First-principles data

r²SCAN+rVV10 gives ZrTeS (R3m) a nearest-neighbour Zr–S distance of 2.56 Å and a nearest-neighbour Zr–Te distance of 2.92 Å.
r²SCAN+rVV10 gives C8H12N2O3 (P-1, triclinic) a nearest-neighbour H–O distance of 0.98 Å, a nearest-neighbour H–N distance of 1.02 Å, a nearest-neighbour C–H distance of 1.08 Å, a nearest-neighbour C–O distance of 1.23 Å, a nearest-neighbour O–N distance of 1.31 Å and a nearest-neighbour C–N distance of 1.37 Å.
r²SCAN gives SrRh2InSn (P4/nmm, tetragonal) a nearest-neighbour Rh–Sn distance of 2.62 Å, a nearest-neighbour Rh–In distance of 2.71 Å and a nearest-neighbour Sr–Rh distance of 3.43 Å.
r²SCAN+rVV10 predicts that C3H10CuO8 (P-1, triclinic) has a nearest-neighbour H–O distance of 0.98 Å, a nearest-neighbour H–C distance of 1.09 Å, a nearest-neighbour C–O distance of 1.25 Å and a nearest-neighbour Cu–O distance of 1.93 Å.
r²SCAN+rVV10 gives BaTm2Se4 (Pnma, orthorhombic) a nearest-neighbour Tm–Se distance of 2.77 Å and a nearest-neighbour Ba–Se distance of 3.28 Å.
r²SCAN+rVV10 predicts that C4H18Cl3GdN6O8 (C2/c, monoclinic) has a nearest-neighbour O–H distance of 0.98 Å, a nearest-neighbour N–H distance of 1.01 Å, a nearest-neighbour C–O distance of 1.25 Å, a nearest-neighbour H–Cl distance of 2.07 Å and a nearest-neighbour Gd–O distance of 2.35 Å.
r²SCAN gives Ta2NbPt (P4_2/mmc, tetragonal) a Nb–Nb nearest-neighbor distance of 2.56 Å, a Ta–Ta nearest-neighbor distance of 2.58 Å and a nearest-neighbour Ta–Pt distance of 2.87 Å.
r²SCAN predicts that Co2Ni6Pt (C2/m, monoclinic) has a nearest-neighbour Co–Ni distance of 2.43 Å, a Ni–Ni nearest-neighbor distance of 2.44 Å and a nearest-neighbour Ni–Pt distance of 2.52 Å.
r²SCAN+rVV10 gives LaIn2AlSe6 (C2/c, monoclinic) a nearest-neighbour Al–Se distance of 2.36 Å, a nearest-neighbour In–Se distance of 2.55 Å and a nearest-neighbour La–Se distance of 3.02 Å.
r²SCAN gives BaMnGe (P4/nmm) a nearest-neighbour Mn–Ge distance of 2.68 Å and a nearest-neighbour Ba–Ge distance of 3.38 Å.
r²SCAN predicts that TiRuP (P-62m, hexagonal) has a nearest-neighbour Ru–P distance of 2.37 Å and a nearest-neighbour Ti–P distance of 2.60 Å.
r²SCAN gives AgIn6Ga2 (C2/m, monoclinic) a nearest-neighbour Ag–Ga distance of 2.71 Å, a nearest-neighbour Ag–In distance of 2.88 Å and a nearest-neighbour In–Ga distance of 2.94 Å.